First-principles data

Q: What does DFT (r2SCAN) give for Ir-193 Moessbauer spectrometry of Ga1 Ir1 Pd1 Zn1 (P4mm, No. 99)?
A: The Ir Mössbauer shift δ (w.r.t. Ir metal) is -1.19 mm/s.

Task: estimate the DFT (r2SCAN) result for Ir-193 Moessbauer spectrometry of Fe1 Ir1 O8 Rh2 (Cmmm, No. 65).
Answer: Ir Mössbauer shift δ (w.r.t. Ir metal) -0.19 mm/s

Q: What does DFT (r2SCAN) give for Ir-193 Moessbauer spectrometry of Cu2 Ir3 Sr1 (P6/mmm, No. 191)?
A: The Ir Mössbauer shift δ (w.r.t. Ir metal) is 1.11 mm/s.